PET-OMAD-S (machine-learned potential) run on MgScNO in P4/mmm finished: standard entropy at 298.15 K = 61.56 J/(mol K)
r2SCAN run on SrCuSi3 in I4mm finished: formation energy relative to the convex hull = 70 meV/atom, crystal binding energy relative to isolated atoms = 4.22 eV/atom, total DOS at the Fermi energy = 0.19 per eV per atom, bare Sommerfeld coefficient = 2.20 mJ/(mol K²), ρ = 4.36 g cm⁻³
r2SCAN run on CaCu2O4 in No. 53 finished: vibrational entropy S_vib at T = 50 K = 7.0 J/(mol K), vibrational entropy S_vib at T = 100 K = 29.4 J/(mol K), vibrational entropy S_vib at T = 200 K = 82.6 J/(mol K), vibrational entropy S_vib at T = 298 K = 129.5 J/(mol K), vibrational entropy S_vib at T = 600 K = 233.1 J/(mol K), vibrational entropy S_vib at T = 1000 K = 317.8 J/(mol K)
r2SCAN run on gadolinium oxyselenide (Gd2O2Se) in No. 164 finished: vibrational entropy S_vib at T = 50 K = 11.5 J/(mol K), vibrational entropy S_vib at T = 100 K = 42.0 J/(mol K), vibrational entropy S_vib at T = 200 K = 96.5 J/(mol K), vibrational entropy S_vib at T = 298 K = 138.0 J/(mol K), vibrational entropy S_vib at T = 600 K = 219.0 J/(mol K), vibrational entropy S_vib at T = 1000 K = 281.0 J/(mol K)
r2SCAN, harmonic, at constant volume run on Na2ZnBr4 in No. 62 finished: harmonic heat capacity CV at 298 K (r2SCAN) = 169.4 J/(mol K)
PBEsol+DMFT run on TiCo4Au in No. 216 finished: Sommerfeld coefficient γ = 80.34 mJ/(mol K²)
PBEsol+DMFT run on Ti6Co5Ir in No. 71, +1% [010] uniaxial strain finished: Sommerfeld coefficient γ = 57.13 mJ/(mol K²)
PBEsol+DMFT run on HfZrRu2Sb2 in P-4m2, -1.2% uniaxial strain along [110] finished: Sommerfeld coefficient γ = 19.710 mJ/(mol K²)
r2SCAN run on YFe4Ga in No. 216 finished: formation energy relative to the convex hull = 252 meV/atom, crystal binding energy relative to isolated atoms = 4.27 eV/atom, total DOS at the Fermi energy = 0.67 per eV per atom, bare Sommerfeld coefficient = 9.42 mJ/(mol K²), ρ = 7.02 g cm⁻³
r2SCAN run on YRu2Al10 in Cmcm finished: formation energy relative to the convex hull = 0.0 meV/atom, crystal binding energy relative to isolated atoms = 4.61 eV/atom, total DOS at the Fermi energy = 0.25 per eV per atom, bare Sommerfeld coefficient = 7.8 mJ/(mol K²), ρ = 4.45 g cm⁻³
r2SCAN+rVV10 run on amorphous 38.9Ta2O5·40.3PbO·11.1TiO2·9.7GeO2 (remark: a learned potential made the glass) finished: vibrational entropy S_vib at 300 K = 2.81 k_B per atom, vibrational zero-point energy = 65.7 meV/atom
r2SCAN run on Zr3Fe2Cu2P4 in No. 164 finished: formation energy relative to the convex hull = 71 meV/atom, crystal binding energy relative to isolated atoms = 5.22 eV/atom, total DOS at the Fermi energy = 0.37 per eV per atom, bare Sommerfeld coefficient = 9.6 mJ/(mol K²), ρ = 6.41 g cm⁻³